Calculated properties

Mg₃ZnGe₂O₈ [R3̄m] / PBEsol / E_f -2.24 eV/atom
MgSi₂O₅ [P1̄] / r2SCAN+rVV10 / bulk modulus 159 GPa